PET-OMat-S (machine-learned potential) predicts that B2AlP2As (space group I-4m2) has a cell volume of 183.8 Å³ and a number of atoms in the cell of 12. r²SCAN predicts that weberite-type La3TaO7 (space group Cmcm) has a cell volume (44 atoms) of 660.0 Å³. r²SCAN predicts that Mg2HfCo9 (space group R-3m) has a cell volume (hexagonal axes, 36 atoms) of 465.5 Å³. GGA-PBEsol predicts that Pd3Ir2NiSi3 (space group Pm) has a cell volume (9 atoms) of 120.7 Å³. r2SCAN+rVV10 predicts that K3BiS3 (space group P2_13) has a cell volume of 821.8 Å³ and a number of formula units Z of 4. PET-MAD-S 1.6+D3(BJ) (machine-learned potential) predicts that nantokite (copper(I) chloride) has a cell volume (8 atoms) of 150.2 Å³ and a volume per atom of 18.77 Å³. r²SCAN gives Hf2PdPt3 (space group P4mm) a cell volume of 102.5 Å³ and a number of atoms in the cell of 6. r²SCAN predicts that Ce2Ta2C3 (space group C2/m) has a cell volume (14 atoms) of 209.2 Å³. GGA-PBEsol predicts that Cs2Pb2Cl3IBr2 (space group Pmm2) has a cell volume (10 atoms) of 393.2 Å³. r²SCAN predicts that MoNi3Zn2 (space group P4/mmm) has a cell volume of 72.00 Å³, a number of atoms in the cell of 6 and a volume per atom of 12.00 Å³. r²SCAN predicts that KZn4P3 (space group R-3m) has a cell volume (hexagonal axes) of 478.1 Å³ and a number of atoms in the cell of 24. HSE gives silicon carbide (SiC) (space group P6_3) a cell volume of 298.2 Å³ and a number of atoms in the cell of 28. r²SCAN predicts that AlSH (space group P-6m2) has a cell volume of 32.95 Å³ and a number of atoms in the cell of 3. RPBE predicts that Fe2BSb (space group P2_1) has a cell volume of 117.1 Å³, a number of atoms in the cell of 8 and a volume per atom of 14.63 Å³. r2SCAN+rVV10 predicts that KNa2Tl3Cl6 (space group C2/m) has a cell volume (24 atoms) of 673.4 Å³. HSE gives InGa3N4 (space group R3m) a cell volume (hexagonal axes) of 296.6 Å³ and a number of formula units Z of 3. GGA-PBEsol predicts that SiSn3O8 (space group C2/m) has a cell volume of 264.0 Å³ and a number of formula units Z of 2. r²SCAN predicts that cubic antiperovskite Ca3GeO (space group Pm-3m) has a cell volume (Z = 1) of 104.1 Å³. r²SCAN gives MnCo2N (space group C2) a cell volume of 162.6 Å³ and a number of formula units Z of 4. r²SCAN gives Pd7AuSb2 (space group I4/mmm) a cell volume of 354.4 Å³ and a number of formula units Z of 2. MACE-MPA-0 (machine-learned potential) predicts that LaBiAl2O6 (space group I4mm) has a cell volume of 227.6 Å³ and a number of formula units Z of 2. revPBE predicts that rock-salt VC (space group Fm-3m) has a cell volume of 72.96 Å³ and a number of atoms in the cell of 8. rVV10 predicts that ZrTi2SSe5 (space group P3m1) has a cell volume of 208.7 Å³ and a number of formula units Z of 1. GGA-PBE predicts that CaZn2Pb2 (space group P4/nmm) has a cell volume of 269.2 Å³ and a number of atoms in the cell of 10.